According to DFT (r2SCAN), Sc₄Au₃Ge (space group R-3m) has an energy above the hull (EAH) of 57 meV atom⁻¹, a cohesion energy of 4.61 eV atom⁻¹, a D(EF) of 0.50 per eV per atom, a γ_band of 9.44 mJ/(mol K²), a mass per unit volume of 9.05 g/cm³ and a spin-orbit-corrected formation energy per atom of -0.849 eV atom⁻¹.

At the DFT (r2SCAN) level, Sc₃ZrTi₂N₆ (space group C2/m) shows an energy above the hull (EAH) of 33 meV atom⁻¹, a cohesion energy of 6.71 eV atom⁻¹, a D(EF) of 0.31 per eV per atom, a γ_band of 8.9 mJ/(mol K²) and a mass per unit volume of 5.20 g/cm³.

According to r²SCAN+rVV10, ordered Ta₅Te₀.₅Se₁.₅ (space group P4mm) has an energy above the hull (EAH) of 10 meV atom⁻¹, a cohesion energy of 7.11 eV atom⁻¹, a D(EF) of 0.61 per eV per atom, a γ_band of 10.01 mJ/(mol K²), a mass per unit volume of 13.34 g/cm³ and a spin-orbit-corrected formation energy per atom of -0.402 eV atom⁻¹.

At the DFT (r2SCAN) level, Ce₂ThSi₆ (space group P6/mmm) shows an energy above the hull (EAH) of 4 meV atom⁻¹, a cohesion energy of 5.31 eV atom⁻¹, a D(EF) of 0.66 per eV per atom, a γ_band of 14.04 mJ/(mol K²), a mass per unit volume of 6.22 g/cm³ and a spin-orbit-corrected formation energy per atom of -0.656 eV atom⁻¹.

At the DFT (r2SCAN) level, CaCuGe₂ (space group Cmcm) shows an energy above the hull (EAH) of 21 meV atom⁻¹, a cohesion energy of 3.88 eV atom⁻¹, a D(EF) of 0.27 per eV per atom, a γ_band of 2.56 mJ/(mol K²) and a mass per unit volume of 5.42 g/cm³.

According to DFT (r2SCAN), Pd₅AgZn₆ (space group Cmmm) has an energy above the hull (EAH) of 17 meV atom⁻¹, a cohesion energy of 3.18 eV atom⁻¹, a D(EF) of 0.24 per eV per atom, a γ_band of 6.7 mJ/(mol K²) and a mass per unit volume of 10.07 g/cm³.

According to r²SCAN+rVV10, Ca₆Sn₂NS (space group Fm-3m) has an energy above the hull (EAH) of 29 meV atom⁻¹, a cohesion energy of 4.02 eV atom⁻¹, a D(EF) of 0.57 per eV per atom, a γ_band of 13.5 mJ/(mol K²), a mass per unit volume of 3.36 g/cm³ and a spin-orbit-corrected formation energy per atom of -1.217 eV atom⁻¹.

According to DFT (r2SCAN), KYCu₂P₂ (space group P-3m1) has an energy above the hull (EAH) of 0.0 meV atom⁻¹, a cohesion energy of 4.12 eV atom⁻¹, a D(EF) of 0.17 per eV per atom, a γ_band of 2.40 mJ/(mol K²) and a mass per unit volume of 4.37 g/cm³.

According to DFT (r2SCAN), NiCu₅Ga₂ (space group P4/mmm) has an energy above the hull (EAH) of 40 meV atom⁻¹, a cohesion energy of 3.85 eV atom⁻¹, a D(EF) of 0.37 per eV per atom, a γ_band of 6.88 mJ/(mol K²) and a mass per unit volume of 8.97 g/cm³.

According to DFT (r2SCAN), Hf₆N₅ (space group C2/m) has an energy above the hull (EAH) of 39 meV atom⁻¹, a cohesion energy of 7.39 eV atom⁻¹, a D(EF) of 0.33 per eV per atom, a γ_band of 8.7 mJ/(mol K²), a mass per unit volume of 13.66 g/cm³ and a spin-orbit-corrected formation energy per atom of -1.735 eV atom⁻¹.

According to DFT (r2SCAN), Ca2NiIr4P3 (space group P-4m2) has an energy above the hull (EAH) of 46 meV atom⁻¹, a cohesion energy of 5.57 eV atom⁻¹, a D(EF) of 0.50 per eV per atom, a γ_band of 11.9 mJ/(mol K²), a mass per unit volume of 10.42 g/cm³ and a spin-orbit-corrected formation energy per atom of -0.804 eV atom⁻¹.

According to DFT (r2SCAN), Mn₄GeAs₃ (space group Pmm2) has an energy above the hull (EAH) of 12 meV atom⁻¹, a cohesion energy of 3.54 eV atom⁻¹, a D(EF) of 0.40 per eV per atom, a γ_band of 7.60 mJ/(mol K²) and a mass per unit volume of 6.29 g/cm³.

At the DFT (r2SCAN) level, YNiAl₁₁ (space group C2/m) shows an energy above the hull (EAH) of 83 meV atom⁻¹, a cohesion energy of 3.91 eV atom⁻¹, a D(EF) of 0.45 per eV per atom, a γ_band of 13.7 mJ/(mol K²) and a mass per unit volume of 3.45 g/cm³.

According to DFT (r2SCAN), Au2AgAl (space group P4/mmm) has an energy above the hull (EAH) of 13 meV atom⁻¹, a cohesion energy of 3.57 eV atom⁻¹, a D(EF) of 0.25 per eV per atom, a γ_band of 2.32 mJ/(mol K²), a mass per unit volume of 13.17 g/cm³ and a spin-orbit-corrected formation energy per atom of -0.255 eV atom⁻¹.

According to DFT (r2SCAN), W₅Mo₄ (space group I4/mmm) has an energy above the hull (EAH) of 12 meV atom⁻¹, a cohesion energy of 6.92 eV atom⁻¹, a D(EF) of 0.42 per eV per atom, a γ_band of 8.91 mJ/(mol K²), a mass per unit volume of 15.22 g/cm³ and a spin-orbit-corrected formation energy per atom of 0.013 eV atom⁻¹.

According to DFT (r2SCAN), SrMg₉Pd₂ (space group I4₁/amd) has an energy above the hull (EAH) of 25 meV atom⁻¹, a cohesion energy of 2.40 eV atom⁻¹, a D(EF) of 0.57 per eV per atom, a γ_band of 16.1 mJ/(mol K²) and a mass per unit volume of 3.22 g/cm³.

At the DFT (r2SCAN) level, VW₄Mo₃ (space group Immm) shows an energy above the hull (EAH) of 6 meV atom⁻¹, a cohesion energy of 6.74 eV atom⁻¹, a D(EF) of 0.43 per eV per atom, a γ_band of 8.08 mJ/(mol K²), a mass per unit volume of 14.42 g/cm³ and a spin-orbit-corrected formation energy per atom of -0.048 eV atom⁻¹.

At the DFT (r2SCAN) level, TiRh₅Ga₂ (space group I4/mmm) shows an energy above the hull (EAH) of 31 meV atom⁻¹, a cohesion energy of 5.36 eV atom⁻¹, a D(EF) of 0.65 per eV per atom, a γ_band of 12.32 mJ/(mol K²) and a mass per unit volume of 10.57 g/cm³.

At the DFT (r2SCAN) level, HfWFe₄ (space group F-43m) shows an energy above the hull (EAH) of 138 meV atom⁻¹, a cohesion energy of 5.49 eV atom⁻¹, a D(EF) of 0.95 per eV per atom, a γ_band of 13.44 mJ/(mol K²), a mass per unit volume of 11.87 g/cm³ and a spin-orbit-corrected formation energy per atom of 0.006 eV atom⁻¹.

At the DFT (r2SCAN) level, Ta₄Nb₅Pd₂ (space group P-1) shows an energy above the hull (EAH) of 79 meV atom⁻¹, a cohesion energy of 6.64 eV atom⁻¹, a D(EF) of 0.84 per eV per atom, a γ_band of 21.7 mJ/(mol K²), a mass per unit volume of 12.21 g/cm³ and a spin-orbit-corrected formation energy per atom of -0.078 eV atom⁻¹.

According to DFT (r2SCAN), Hf₈Rh₂O (space group C2/m) has an energy above the hull (EAH) of 51 meV atom⁻¹, a cohesion energy of 6.72 eV atom⁻¹, a D(EF) of 0.82 per eV per atom, a γ_band of 21.3 mJ/(mol K²), a mass per unit volume of 13.26 g/cm³ and a spin-orbit-corrected formation energy per atom of -0.844 eV atom⁻¹.

At the DFT (r2SCAN) level, MnRh₆Zn₅ (space group Cmmm) shows an energy above the hull (EAH) of 0.0 meV atom⁻¹, a cohesion energy of 4.05 eV atom⁻¹, a D(EF) of 0.54 per eV per atom, a γ_band of 15.4 mJ/(mol K²) and a mass per unit volume of 10.36 g/cm³.

According to DFT (r2SCAN), Sc₃Mg₂Al (space group P4/mmm) has an energy above the hull (EAH) of 19 meV atom⁻¹, a cohesion energy of 3.38 eV atom⁻¹, a D(EF) of 0.61 per eV per atom, a γ_band of 8.64 mJ/(mol K²) and a mass per unit volume of 2.67 g/cm³.

According to r²SCAN+U+rVV10, CoBrF₂ (space group C2/m) has an energy above the hull (EAH) of 191 meV atom⁻¹, a D(EF) of 0.19 per eV per atom, a γ_band of 1.84 mJ/(mol K²) and a mass per unit volume of 4.52 g/cm³.